Formula & Symmetry & Functional & ε2^inter(0.5 eV) & ε2^inter(0.75 eV) & ε2^inter(1 eV) & ε2^inter(1.25 eV) & ε2^inter(1.5 eV) & ε2^inter(2 eV) \\
\hline
Mg5Au2Ga5 & C2/m & r²SCAN & 94 & 55 & 37 & 29 & 27 & 25 \\